Calculated properties

* NbCoSi in F-43m, cubic: DFT-PBEsol volume of the conventional unit cell (12 atoms) 173.3 Å³
* Zr2MoN in Immm, orthorhombic: DFT-r2SCAN conventional cell volume 133.9 Å³, number of atoms in the cell 8
* Mn3CuN in P-4m2, tetragonal: DFT-PBEsol cell volume (5 atoms) 52.79 Å³
* AgSn4 in Ccce, orthorhombic: SevenNet-0 (machine-learned potential) unit cell volume 537.6 Å³, number of formula units Z 4
* La3BiAs2 in Immm, orthorhombic: PET-OMAD-S (machine-learned potential) cell volume V 374.1 Å³, number of atoms in the cell 12
* BiAs6 in C2/m, monoclinic: DFT (LDA) cell volume (Z = 2) 295.8 Å³
* BaMg2Se3 in Immm, orthorhombic: r2SCAN+rVV10 unit cell volume (12 atoms) 313.3 Å³
* RbYbBr3 in P4/mbm, tetragonal: r2SCAN+rVV10 volume of the conventional unit cell (10 atoms) 344.1 Å³
* TaNbC2 in P4/nmm, tetragonal: MACE-MPA-0 (machine-learned potential) unit cell volume 90.55 Å³, number of formula units Z 2
* LaIr4Ge2 in P42/mnm, tetragonal: DFT-r2SCAN cell volume 238.7 Å³, number of atoms in the cell 14
* alpha-cristobalite GeO2: MACE-MPA-0 (machine-learned potential) unit cell volume 193.2 Å³, number of formula units Z 4
* C7H6Bi2 in P21, monoclinic: r2SCAN+D3(BJ) unit cell volume (Z = 2) 414.8 Å³